Computed values

With SevenNet-l3i5 (machine-learned potential), we obtain for L12 trinickel aluminide a conventional cell volume of 45.00 Å³ and a number of formula units Z of 1.